DFT results

## YBiO3 in Pnma, Zr on Y's site
r2SCAN with HSE06 band edges results
(-/+) thermodynamic transition level above the valence band edge: 2.72 eV
(-/+) thermodynamic transition level below the conduction band edge: 1.23 eV

## Li2CaGeO4 in I-42m, point defect V_Ge, under the most favorable growth conditions for the defect
r2SCAN with HSE06 band edges results
remark: further charges may be stable
E_form (EF at midgap): 5.26 eV

## CdxZn1−xTe (x = 0.629) in F-43m, random substitutional alloy
hybrid DFT (HSE06) results
theoretical SOC-corrected band gap: 1.53 eV
theoretical band gap bowing parameter: 0.27 eV

## WAs2 in C2/m, Ta substituting for W, 8.33% Ta
DFT (PBEsol) results
electronic density of states near the Fermi level (within about 0.4 eV): 0.408 states/eV per atom

## C10H18AgN3O6 in P-1
r2SCAN with spin–orbit coupling results
valence-band spin splitting Δv: 0.00 meV
valence-band spin-splitting constant: 0.00 eV Å
spin-splitting energy ΔE (CB): 0.00 meV
spin-splitting parameter α of the conduction band: 0.00 eV Å

## beta-cristobalite SiO2 in I-42d, under uniaxial strain of +3% in the [100] direction
HSE06+BSE results
binding energy of the first direct exciton: 1.324 eV
refractive index at λ = 589 nm from the Bethe–Salpeter equation: 1.508
lab value: unstrained SiO2 (quartz, P3121): refractive index = 1.553 (at 589.3 nm, 293 K); unstrained SiO2 (α-quartz, P3121): exciton binding energy = 0.6 eV (single crystal, approximate, absorption edge minus first exciton peak)

## Ba2CaP2 in P21/c, electrons
HSE06 with spin–orbit coupling results
300 K Seebeck coefficient when doped to 1e+18 carriers per cubic centimeter: -558 μV/K
300 K Seebeck coefficient when doped to 1e+19 carriers per cubic centimeter: -360 μV/K
300 K Seebeck coefficient when doped to 1e+20 carriers per cubic centimeter: -169 μV/K
300 K Seebeck coefficient when doped to 1e+21 carriers per cubic centimeter: -36 μV/K

## KMnICl2 in P2_1/m
hybrid DFT (HSE06) results
theoretical smallest valence-to-conduction band separation at the same k-point: 5.07 eV
theoretical SOC-corrected band gap: 4.90 eV

## CdZn4Se2Te3 in R3m
hybrid DFT (HSE06) results
V/N: 27.8 Å³/atom

## As2SeS2 in P2_1/c
r2SCAN+rVV10 results
C44: 27.5 GPa
C55: 21.0 GPa
C66: 12.7 GPa
C15: -6.8 GPa
C25: -5.0 GPa
C35: -5.4 GPa

## SbO2F in Cc, holes
r2SCAN with spin–orbit coupling results
remark: The holes are so heavy that they may hop rather than move in bands, which the calculation assumes
900 K Seebeck coefficient when doped to 1e+18 carriers per cubic centimeter: 904 μV/K
900 K Seebeck coefficient when doped to 1e+19 carriers per cubic centimeter: 706 μV/K
900 K Seebeck coefficient when doped to 1e+20 carriers per cubic centimeter: 507 μV/K
900 K Seebeck coefficient when doped to 1e+21 carriers per cubic centimeter: 310 μV/K

## MnRuSe2 in P-4m2
rVV10 results
bulk elastic modulus: 40 GPa

## TaSn3S6Se2 in Pm, atomically thin sheet, N = 2 layers
r2SCAN+D3(BJ) results
energy of cleavage: 0.31 J/m^2

## NiTi(PO4)2 in R3
r2SCAN+U results
conduction-band density-of-states effective mass: 11 mₑ
effective density of states in the conduction band at 300 K: 9.1e+20 cm⁻³
energy difference from the first conduction band to the next with the same spin: 0.00 eV
DOS effective mass m*_DOS (holes): 22 mₑ
effective valence band density of states (300 K): 2.6e+21 cm⁻³
ΔE to next VB (same spin): 0.00 eV

## YScCu2Ga2 in P-3m1, (11-20) surface, 8.5 Å film
r2SCAN+D3(BJ)-ATM results
electronic density of states near the Fermi level (within about 0.2 eV): 0.599 states/eV per atom

## Zr7N8 in P-1
r2SCAN, for the best-conducting or the mean polarisation results
Epl of the lowest plasmon mode (best-conducting or average polarization): 2.36 eV